{"compound": "C4H12Br4CuN2", "space_group": "C2/c", "system": "at 6 GPa", "method": "PBEsol+DMFT", "Sommerfeld constant [mJ/(mol K²)]": 27.19}
{"compound": "Ga₂Pt₂La", "space_group": "I4/mmm, #139", "method": "r2SCAN", "energy above the convex hull [meV per atom]": 29, "cohesive energy Ec [eV/atom]": 5.24, "density of states at the Fermi energy [per eV per atom]": 0.61, "bare Sommerfeld coefficient [mJ/(mol K²)]": 7.20, "mass per unit volume [g cm⁻³]": 11.19, "E_form (SOC) [eV/atom]": -1.028}